Calculated properties

| crystal | symmetry | functional | result |
|---|---|---|---|
| orthorhombic AuAg3Ba4 | Pmm2, no. 25 | DFT-r2SCAN | avg. Bader vol. (Ba) 33.0 Å^3; avg. Bader vol. (Ag) 37.9 Å^3; avg. Bader vol. (Au) 39.6 Å^3 |
| rhombohedral Cd2KIO6 | R3, no. 146 | DFT-r2SCAN | avg. Bader vol. (K) 17.1 Å^3; avg. Bader vol. (Cd) 15.8 Å^3; avg. Bader vol. (I) 8.7 Å^3; avg. Bader vol. (O) 14.3 Å^3 |
| tetragonal CdCaTl2F6 | P4/mmm, no. 123 | DFT-r2SCAN | avg. Bader vol. (Tl) 29.0 Å^3; avg. Bader vol. (Ca) 11.1 Å^3; avg. Bader vol. (Cd) 13.5 Å^3; avg. Bader vol. (F) 15.1 Å^3 |
| monoclinic ordered Mg0.5Zn0.5Pd2 | C2/m, no. 12 | DFT-r2SCAN | avg. Bader vol. (Mg) 5.2 Å^3; avg. Bader vol. (Pd) 18.0 Å^3; avg. Bader vol. (Zn) 11.3 Å^3 |
| Sc5Sn3 | P63/mcm | DFT-r2SCAN | avg. Bader vol. (Sc) 14.6 Å^3; avg. Bader vol. (Sn) 38.1 Å^3 |
| monoclinic V4Ta2Ge3C3 | C2/c, no. 15 | DFT-r2SCAN | avg. Bader vol. (Ta) 12.7 Å^3; avg. Bader vol. (V) 9.1 Å^3; avg. Bader vol. (Ge) 18.6 Å^3; avg. Bader vol. (C) 11.0 Å^3 |
| ScAuP2 | P4/nmm | DFT-r2SCAN | avg. Bader vol. (Sc) 10.6 Å^3; avg. Bader vol. (Au) 17.7 Å^3; avg. Bader vol. (P) 20.1 Å^3 |
| tetragonal Sn2InCa3 | P4/mmm, no. 123 | DFT-r2SCAN | avg. Bader vol. (Ca) 15.3 Å^3; avg. Bader vol. (In) 39.2 Å^3; avg. Bader vol. (Sn) 42.6 Å^3 |
| orthorhombic MnMg2SrN4 | Pmn21, no. 31 | DFT-r2SCAN | avg. Bader vol. (Sr) 17.5 Å^3; avg. Bader vol. (Mg) 5.5 Å^3; avg. Bader vol. (Mn) 8.0 Å^3; avg. Bader vol. (N) 18.0 Å^3 |
| monoclinic HgH2P4O12 | P21/c, no. 14 | DFT-r2SCAN | avg. Bader vol. (Hg) 18.2 Å^3; avg. Bader vol. (H) 1.2 Å^3; avg. Bader vol. (P) 2.9 Å^3; avg. Bader vol. (O) 16.8 Å^3 |
| hexagonal GaRh2Ca | P63/mmc, no. 194 | DFT-r2SCAN | avg. Bader vol. (Ca) 13.2 Å^3; avg. Bader vol. (Rh) 21.1 Å^3; avg. Bader vol. (Ga) 14.0 Å^3 |
| monoclinic Rh3NiGe4 | Pm, no. 6 | DFT-r2SCAN | avg. Bader vol. (Ni) 12.4 Å^3; avg. Bader vol. (Rh) 16.5 Å^3; avg. Bader vol. (Ge) 14.0 Å^3 |